DFT results

[r2SCAN+rVV10] stannic sulfide [No. 194], (11-20) face (remark: perhaps lowered by a distortion): E_surf = 0.38 J/m^2
[r2SCAN meta-GGA] Ca2PdGa2 [C2/m]: cell volume per atom = 22.6 Å3/atom